Calculated properties

We ran DFT-PBEsol on Ni₉ZnSn₂ (P4/mmm) and found that its volume of the unit cell is 143.2 Å³ and its number of atoms in the cell is 12.
When HfCu₁₂ (I4/mmm) is calculated with DFT-r2SCAN, the unit cell volume (26 atoms) is 322.9 Å³.